We ran r2SCAN+rVV10 on non-crystalline tin indium germanium oxide (In/(Sn+In+Ge) = 0.31, Ge/(Sn+In+Ge) = 0.11) (remark: a learned potential made the glass) and found that its electronic dielectric constant εel is 4.23 and its static dielectric constant (electronic + ionic) is 14.6.